Computed values

## ZnMgO₂ [Pm, No. 6]
MACE-MPA-0+D3(BJ) (machine-learned potential) results
cell volume (16 atoms): 191.7 Å³
volume per atom: 11.98 Å³